CoMoF7 (space group P-1, no. 2); r2SCAN+U+rVV10 (remark: the magnetic order is undecided); magnetic moment 0.00 μB per formula unit